Calculated properties

| Crystal | Symmetry | Method | Remark | E_f [eV per atom] |
|---|---|---|---|---|
| tetragonal Au1 Nb2 Ti3 | P4/mmm, No. 123 | HSE | doubtful: it includes the strain energy of another functional's geometry | -0.09 |